Computed values

PET-OMat-S+D3(BJ) (machine-learned potential) gives trigonal ordered Ga0.5Al0.5As in P3m1, no. 156 a unit-cell volume of 91.39 Å³ and a number of atoms in the cell of 4.
HSE06 predicts that α-iron phosphate in P3_121, no. 152 has a volume of the conventional unit cell (18 atoms) of 262.8 Å³.
LDA gives orthorhombic MgBaSi in Pnma, no. 62 a volume of the unit cell (Z = 4) of 309.4 Å³.
GGA-PBE gives orthorhombic CuCs2P in Cmcm, no. 63 a unit cell volume of 545.6 Å³, a number of formula units Z of 4 and a volume per atom of 34.10 Å³.
r²SCAN predicts that tetragonal ordered Hf0.5Ti0.5O2 in P4/mmm, no. 123 has a unit cell volume (6 atoms) of 59.80 Å³.
r²SCAN predicts that monoclinic AlSc5N6 in C2/m, no. 12 has a unit cell volume (Z = 2) of 263.2 Å³.
LDA gives orthorhombic SnTiZr2N4Cl4 in Fmm2, no. 42 a unit cell volume of 858.3 Å³ and a number of formula units Z of 4.
r²SCAN gives tetragonal Ni2PtFe3 in P4/mmm, no. 123 a volume of the unit cell of 73.06 Å³ and a number of formula units Z of 1.